With vdW-DF3-opt2, we obtain for tetragonal Hf2NbTe2 [I4/mmm, tetragonal] a magnetic moment per formula unit of 0.00 μB. Calculations on orthorhombic Ba6Ni3O11 [Immm, orthorhombic] with r2SCAN (remark: the magnetic order is undecided) yield a magnetic moment per formula unit of 2.55 μB. With PBEsol, we obtain for orthorhombic Cr2WMoN4 [Pmm2, orthorhombic] (remark: another spin order may be lower) a magnetic moment per formula unit of 1.60 μB. Calculations on TiB [Pnma] with vdW-DF3-opt2 yield a magnetic moment per formula unit of 0.00 μB. With r2SCAN+rVV10, we obtain for orthorhombic Cr2Se2BrCl [Pmm2, orthorhombic] a magnetic moment per formula unit of 6.0 μB. Calculations on monoclinic RuIrCo4 [C2/m, monoclinic] with HSE06 (remark: doubtful: the cells may be in different spin or electronic states, so their differences needn't come from the stated change; another spin order may be lower) yield a magnetic moment per formula unit of 11.17 μB. Calculations on V4CdO8 [C2/m] with r2SCAN (remark: another spin order may be lower) yield a magnetic moment per formula unit of 1.91 μB. Calculations on orthorhombic CoO [Cmc21, orthorhombic] with HSE12s (remark: doubtful: it relaxed to a cell whose proportions differ from the given one's by over 8%) yield a magnetic moment per formula unit of 0.00 μB. Calculations on Pd2MnSn [Fm-3m] with r2SCAN yield a magnetic moment per formula unit of 4.38 μB. Calculations on orthorhombic Y6PdS4 [Cmcm, orthorhombic] with r2SCAN yield a magnetic moment per formula unit of 0.6 μB. Calculations on α-AlF3 with r2SCAN yield a magnetic moment per formula unit of 0.00 μB. With r2SCAN, we obtain for tetragonal V3Tc2C3 [I4/mmm, tetragonal] a magnetic moment per formula unit of 0.00 μB. With r2SCAN, we obtain for hexagonal RhB [P63/mmc, hexagonal] a magnetic moment per formula unit of 0.00 μB. Calculations on rhombohedral BiFeO3 with HSE06 yield a magnetic moment per formula unit of 0.00 μB. Calculations on trigonal Sr3Ti2RuO9 [P-3m1, trigonal] with PBEsol yield a magnetic moment per formula unit of 2.00 μB. With PBEsol, we obtain for tetragonal Co2Pt8ZnCd [I4/mmm, tetragonal] (remark: another spin order may be lower) a magnetic moment per formula unit of 5.38 μB. With HSE06, we obtain for α-SrAl2O4 a magnetic moment per formula unit of 0.00 μB. Calculations on monoclinic CaY2Ag2O5 [P21/c, monoclinic] with r2SCAN yield a magnetic moment per formula unit of 0.00 μB. Calculations on tetragonal La11Au12GaBi16 [P-4, tetragonal] with PBEsol yield a magnetic moment per formula unit of 0.00 μB. Calculations on tetragonal BaLaTi2N4 [P4/nmm, tetragonal] with r2SCAN yield a magnetic moment per formula unit of 0.00 μB. With PBEsol, we obtain for CsMnVCl6 [P312] (remark: another spin order may be lower) a magnetic moment per formula unit of 7.00 μB. With r2SCAN, we obtain for orthorhombic FeNiB [Pnma, orthorhombic] a magnetic moment per formula unit of 2.80 μB. Calculations on monoclinic Ba2NiRuO6 [C2/m, monoclinic] with r2SCAN+U yield a magnetic moment per formula unit of 0.00 μB. Calculations on trigonal Y2MgS3 [P-3m1, trigonal] with r2SCAN yield a magnetic moment per formula unit of 0.00 μB. With r2SCAN, we obtain for La10Dy2Al3Sn [P4/mmm] (remark: 4f moments left out) a magnetic moment per formula unit of 0.00 μB. Calculations on NiTi4Te8 [P3m1] with r2SCAN yield a magnetic moment per formula unit of 0.00 μB. Calculations on Cs2(O3)2(O2)Cl2 [Cmmm] with r2SCAN (remark: the magnetic order is undecided) yield a magnetic moment per formula unit of 1.00 μB. With PBE+D3(BJ), we obtain for hexagonal MoReSe4 [P-6m2, hexagonal] a magnetic moment per formula unit of 0.22 μB. With r2SCAN, we obtain for SrCa2BiN3 [P4mm] a magnetic moment per formula unit of 0.00 μB. With r2SCAN+rVV10, we obtain for Y2(OH)3F3 [P-6] a magnetic moment per formula unit of 0.00 μB. Calculations on cubic ScCuAl2 [Fm-3m, cubic] with r2SCAN yield a magnetic moment per formula unit of 0.00 μB. With r2SCAN, we obtain for orthorhombic MnCr2O5 [Cmcm, orthorhombic] (remark: other calculations of this phase find no net moment) a magnetic moment per formula unit of 9.00 μB.